Compound; Space group; System; Functional; Remark; Result
C10H18CuN6S2; P-1; -; r2SCAN+rVV10; -; electron effective mass 27.00 m_e
Sr2Cu2US5; C2/m; -; r²SCAN; -; "electrons per atom (filled shells, Cu 3d) 9.7; band centre from the valence band top (filled shells, Cu 3d) -2.30 eV; electrons per atom (filled shells, U 6d) 2.5; electrons per atom (filled shells, U 5f) 3.0; band centre from the valence band top (filled shells, U 5f) -0.75 eV; electrons per atom (filled shells, S 3p) 4.9"
KCuHfS3; Cmcm, #63; T/K = 300; r²SCAN; -; "frequency below which heat is carried in 100 nm grains (50%) 62 cm-1; frequency below which heat is carried in 100 nm grains (90%) 133 cm-1"
ZrTiMo2N4; Pmmm, #47; -; GGA-PBEsol; -; density of states within about 0.2 eV of the Fermi level 0.571 states/eV per atom
Y3Pd2AgIn3; P-62m, #189; -; r²SCAN; metallic, and in good metals electrons carry most of the heat; "electronic thermal conductivity by Wiedemann Franz at 300 K 21 W/(m K); bulk over shear modulus 2.34; longitudinal sound speed 4.24 km/s; transverse sound speed 2.21 km/s; mean sound speed 2.48 km/s; Debye temperature 262 K; minimum lattice thermal conductivity 0.61 W/(m K)"
Mg2IrCu; P4/mmm, #123; -; r²SCAN; -; "field gradient Vzz (Mg) 0.43 ×10²¹ V/m²; field gradient's asymmetry (Mg) 0.00; quadrupole coupling size (Mg) 2.05 MHz; highest NQR line (Mg) 0.616 MHz; field gradient Vzz (Cu) -3.30 ×10²¹ V/m²; field gradient's asymmetry (Cu) 0.00"
P42/mnm TaO2(110) on P21/m MoTe2(001); -; -; r2SCAN+rVV10; -; "work of separation 0.305 J/m²; shortest distance across 2.98 Å; contact potential -0.00573 eV"
VMo2AlC2; P6_3/mmc, #194; -; SevenNet-0 (machine-learned potential); -; lowest optical phonon at the zone centre (negative if imaginary) 38.02 cm⁻¹
TiZr2C2; Immm; on the lattice of HfZr2C2; HSE; -; bulk modulus 129 GPa
Al3Os electrode on amorphous hafnium oxide; -; -; r2SCAN with HSE06 band edges; "a learned potential made the glass; doubtful"; hole barrier 4.329 eV
YCu4In; F-43m, #216; -; r²SCAN; -; "shear modulus 57 GPa; Young's modulus 147 GPa"
YNi4B; P6/mmm, #191; -; r²SCAN; -; "superconducting temperature at other mu star (0.10) 0.00 K; superconducting temperature at other mu star (0.16) 0.00 K"